Calculated properties

Crystal & Space group & Functional & Optical reflectivity R at 450 nm [%] & Optical reflectivity R at 550 nm [%] & Optical reflectivity R at 633 nm [%] & Optical reflectivity R at 650 nm [%] \\
\hline
Ba2HfVS6 & Fm-3m & DFT (r2SCAN) & 31 & 29 & 27 & 27 \\
Pd$_{5}$SbAs & P4/mmm & DFT (r2SCAN) & 47 & 55 & 57 & 57 \\